Within GGA-PBEsol, CsRbTlSb (#44) is found to have a unit cell volume (8 atoms) of 333.0 Å³ and a volume per atom of 41.62 Å³. MgIn7V7O28(SO4) (#1) was studied in r2SCANh, where its unit cell volume equals 633.6 Å³, its number of formula units Z equals 1 and its volume per atom equals 13.20 Å³. Within r2SCAN+D3(BJ), LaScO3 (lanthanum scandium oxide) (#187) is found to have a unit cell volume (Z = 1) of 92.54 Å³ and a volume per atom of 18.51 Å³. YInS3 (Pnma) was studied in mBEEF, where its unit cell volume (Z = 4) equals 447.5 Å³ and its volume per atom equals 22.38 Å³. SrTeO3 (strontium tellurite) (#1) was studied in r²SCAN, where its unit cell volume (10 atoms) equals 173.6 Å³. Within HSE, RbCd(SCN)3 (#14) is found to have a unit cell volume of 1023 Å³, a number of formula units Z of 4 and a volume per atom of 23.26 Å³. Within r2SCAN+rVV10, Zn6SbBrO12 (R-3) is found to have a unit cell volume (hexagonal axes) of 660.0 Å³, a number of formula units Z of 3 and a volume per atom of 11.00 Å³. Within GGA-PBEsol, SnSiO4 (#3) is found to have a unit cell volume of 265.4 Å³, a number of formula units Z of 3 and a volume per atom of 14.75 Å³. CoNiBe3 (Cmcm) was studied in r²SCAN, where its unit cell volume (20 atoms) equals 168.0 Å³ and its volume per atom equals 8.400 Å³. Within r²SCAN, CoNi4 (#71) is found to have a unit cell volume of 105.5 Å³ and a number of atoms in the cell of 10. KNiCoSe2 (#21) was studied in r2SCAN+rVV10, where its unit cell volume equals 405.6 Å³, its number of formula units Z equals 4 and its volume per atom equals 20.28 Å³. Within LDA, Ti2Nb3N5 (P-6m2) is found to have a unit cell volume of 100.4 Å³ and a number of formula units Z of 1. L12 FePd3 (#221) was studied in PBE0, where its unit cell volume equals 57.96 Å³, its number of formula units Z equals 1 and its volume per atom equals 14.49 Å³. Nb2MoPt (#123) was studied in r2SCAN+SOC, where its unit cell volume (Z = 1) equals 66.79 Å³. PbHg2ZnS4 (R3m) was studied in r²SCAN, where its unit cell volume (hexagonal axes, 24 atoms) equals 630.4 Å³. Within r²SCAN, La8InGa2 (#12) is found to have a unit cell volume (Z = 2) of 715.7 Å³. CsZn4N2As (#123) was studied in MS0, where its unit cell volume equals 140.9 Å³ and its number of formula units Z equals 1. Na2Fe(O2)(PO4) (#2) was studied in r2SCAN+U, where its unit cell volume equals 229.4 Å³ and its number of formula units Z equals 2. CuMoO4 (cupric molybdate) (#74) was studied in r2SCAN+U+rVV10, where its unit cell volume (24 atoms) equals 307.4 Å³. AgCdGaTeSe2 (#9) was studied in PET-OMat-S (machine-learned potential), where its unit cell volume equals 698.9 Å³, its number of atoms in the cell equals 24 and its volume per atom equals 29.12 Å³. Sr2IrCd (#8) was studied in MACE-MPA-0 (machine-learned potential), where its unit cell volume equals 291.2 Å³ and its number of atoms in the cell equals 8. Within r²SCAN, LuScCo2Ni2 (#44) is found to have a unit cell volume (Z = 2) of 168.0 Å³. Within r²SCAN, Cs2SnCl4I2 (#139) is found to have a unit cell volume (18 atoms) of 659.4 Å³. Within r2SCAN+D4, As2O3 (arsenious oxide) (#5) is found to have a unit cell volume of 181.2 Å³ and a number of atoms in the cell of 10.